Computed values

| crystal | symmetry | method | enthalpy of formation [eV/atom] |
|---|---|---|---|
| CoNi5 | P4/mmm | r2SCAN | -0.01 |
| calcium scandium rhodium antimonide (Ca2ScRh4Sb3) | P-4m2 | r2SCAN | -0.87 |